Simulation summary

According to N12, Cu2NiNb (Pmmn) has a unit cell volume (8 atoms) of 102.2 Å³. At the GGA-PBEsol level, NiSrSi2 (R-3m) shows a unit cell volume (hexagonal axes) of 222.0 Å³ and a number of formula units Z of 3. According to r²SCAN, GaZnZr (P-6m2) has a volume of the conventional unit cell (Z = 1) of 51.18 Å³. According to WC, Ag2PdO2 (Immm) has a unit-cell volume of 133.7 Å³ and a number of atoms in the cell of 10. According to SG4, PbSnTe2 (P4/mmm) has a conventional cell volume of 127.3 Å³ and a number of formula units Z of 1. According to MACE-MPA-0 (machine-learned potential), Ta2ScLuO8 (P2) has a cell volume (12 atoms) of 147.9 Å³. At the SevenNet-0 (machine-learned potential) level, CsMnCl3 (R3m) shows a unit-cell volume (hexagonal axes) of 1316 Å³, a number of atoms in the cell of 45 and a volume per atom of 29.25 Å³. At the OFR2 level, stannite Cu2ZnGeSe4 (I-42m) shows a unit cell volume (16 atoms) of 341.4 Å³.